Calculated properties

r2SCAN meta-GGA predicts that FePd2Au3 (P-1) (remark: metallic, and in good metals electrons carry most of the heat) has a ratio of bulk modulus to shear modulus of 4.18, a longitudinal acoustic velocity of 3.80 km s⁻¹, a v_t of 1.62 km s⁻¹, an average sound speed v_avg of 1.83 km s⁻¹, a Θ_D of 217 K and a minimum lattice thermal conductivity of 0.62 W m-1 K-1.
MEAM (force field) predicts that TiNi2 (Cmcm) (+2% uniaxial strain along [010]) (remark: doubtful: it relaxed to a cell whose proportions differ from the given one's by over 8%) has a lowest zone-center optical phonon frequency (negative if imaginary) of 123.8 cm^-1.
r²SCAN+rVV10 predicts that Ag3CdCl8 (C2/m) has a volume per atom of 24 A^3/atom.
r2SCAN meta-GGA gives CaY2Al2 (P4/mbm) an interband contribution to ε_2 at 3 eV of 6.6 and an interband contribution to ε_2 at 5 eV of 6.4.
r2SCAN meta-GGA gives Ca2Al3Si (R-3m) a real relative permittivity (n² − k²) at 633 nm of -6.2 and an Im(ε) at 633 nm of 22.
HSE06 hybrid DFT predicts that Ga2S5 (C2/m) has a theoretical smallest direct gap of 2.51 eV and a theoretical E_g (with SOC) of 2.08 eV.
r²SCAN+rVV10 shifted to the HSE06 gap gives SrYAgSe3 (C2/m) a theoretical absorption threshold measured from the band-gap energy of 0.64 eV, a direct absorption onset at α = 10 μm⁻¹ of 3.17 eV, an α_direct at λ = 589 nm of 0.93 per μm and an ideal solar cell efficiency for a 0.5 μm thick absorber with direct absorption only of 15.6 %.
HSE06 hybrid DFT gives BaSrMg4Cu4 (Cmmm) a theoretical bandgap energy of 0.0 eV.
r2SCAN meta-GGA predicts that CsOH (Pnma) has an energy above hull (E_hull) of 0.0 meV per atom, an atomization energy per atom of 3.36 eV per atom and a density ρ of 4.47 g/cm^3.
r2SCAN meta-GGA gives VMn2As4 (C2/m) an unscreened plasma frequency of 2.83 eV, an rms Fermi velocity ⟨v_F²⟩^(1/2) of 4.42 ×10⁵ m/s, a ρλ of 28.2 ×10⁻¹⁶ Ω m², a smallest principal plasma frequency of 1.47 eV, an ω_p,max of 3.65 eV and a resistivity scaling figure of merit ρλ for the best axis of 16.6 ×10⁻¹⁶ Ω m².
r²SCAN+rVV10 gives RbAgLa2Br8 (P2/m) a splitting of the top two valence bands of 0.64 eV.
r²SCAN+rVV10 gives C16H16N2O (P21) a C 2p orbital occupancy per atom of 2.8, a carbon 2p band centre (filled states only, valence band top at zero) of -4.32 eV, a H 1s orbital occupancy per atom of 0.7, a hydrogen 1s band centre (filled states only, valence band top at zero) of -5.37 eV, an O 2p orbital occupancy per atom of 4.7 and an oxygen 2p band centre (filled states only, valence band top at zero) of -2.57 eV.
r2SCAN meta-GGA gives MgNbGe (P4/nmm) a R at λ = 450 nm of 48 %, a R at λ = 550 nm of 50 %, a R at λ = 633 nm of 46 % and a R at λ = 650 nm of 46 %.
DFT (PBEsol) predicts that the (010) face of Y2RhSn (P21/m) (5.8 Å film) has a γ_surf of 1.3 J m⁻².
r²SCAN+rVV10, corrected for spin-orbit coupling predicts that monoclinic Bi3FeMo2O12 has an enthalpy of formation of -1.7 eV per atom.
r2SCAN meta-GGA predicts that NaGd(SeO4)2 (P-1) has a Gd atomic magnetic moment μ(Gd) of 6.88 Bohr magnetons.
G₀W₀@r²SCAN gives LiInSe2 (R-3m) a theoretical minimum direct gap minus fundamental gap from G0W0, excluding exciton binding of 0.28 eV.
r2SCAN meta-GGA predicts that LaGa3(BO3)4 (R32) (at 300 K) has a cubic-to-harmonic force ratio in percent at classical thermal displacements of 13, a 100 × τ_4ph⁻¹/τ_total⁻¹ for heat-carrying modes of 14 and a wave-like tunneling share of κ_L in percent of 9.
r²SCAN+rVV10 gives Ag6OsCl12 (R-3) a density ρ of 4.84 g/cm^3, an energy relative to the most stable decomposition products of 16 meV per atom, an atomization energy per atom of 2.95 eV per atom and a DOS at the Fermi level of 0.24 per eV per atom.
r2SCAN meta-GGA gives Tl3CdNi4O14 (R-3m) (remark: the magnetic order is undecided) a total magnetic moment per atom of 0.0 μ_B/atom.
r2SCAN meta-GGA predicts that ScIr3 (Pm-3m) (on the lattice of TiIr3) has a lowest zone-center optical phonon frequency (negative if imaginary) of 141.5 cm^-1.
HSE06 with spin–orbit coupling gives valence-band holes in Ni3Ga7 (Im-3m) a peak relaxation-time-normalized power factor at room temperature of 0.096 ×10¹⁰ W/(m K² s).
r²SCAN, against HSE06's band edges predicts that Pb on Cd's site in Cd3BeS4 (I-42m) has an E_C − E_D of 1.86 eV and a trap depth of the deepest defect level, relative to the nearest band edge of 0.85 eV.
HSE06 hybrid DFT gives CsYVBr6 (P312) a theoretical smallest direct gap of 4.15 eV.
r²SCAN+rVV10 with HSE06 band edges predicts that Fm-3m LiF(100) on I41/amd CaCrO4(101) has a valence-band edge of the film above that of the substrate of -2.49 eV and a conduction-band edge of the film above that of the substrate of 5.79 eV.
r²SCAN+rVV10 gives KTlCdCl4 (P21/m) an energy above hull (E_hull) of 75 meV per atom, an atomization energy per atom of 2.98 eV per atom, a density ρ of 3.95 g/cm^3 and a formation energy per atom including spin-orbit coupling of -1.543 eV per atom.
r²SCAN+rVV10 predicts that Y8AuTe4Se3 (R-3m) has a N(E_F) with SOC of 0.49 per eV per atom.
r²SCAN+U predicts that K3FeV2O8 (P-3m1) has an effective density of states at the valence band edge at room temperature of 3.1e+20 cm^-3, a separation of the two highest valence bands in the VBM spin channel of 0.00 eV and an energy offset to the valence-band maximum of the other spin channel of 0.09 eV.
HSE06 hybrid DFT predicts that the (001) face of Cd2SnGeP4 (I-4) (top layer a half-occupied layer of P, then CdGe, from the bulk band edges) has a surface IP of 5.7 eV.
r²SCAN with spin–orbit coupling gives C5H10N3O4P (P-1) a spin splitting of the valence band of 0.00 meV, a coefficient α of the SOC-induced valence-band spin splitting of 0.00 eV Å, a conduction-band spin splitting of 0.00 meV and a k-linear conduction-band spin-splitting coefficient of 0.00 eV Å.
HSE06 hybrid DFT predicts that BaSrCa2Sb2O (Imm2) has a volume per atom of 30 A^3/atom.
DFT (PBEsol) predicts that LaZn3Al (I4mm) (at 4 GPa) has a volume per atom of 18 A^3/atom.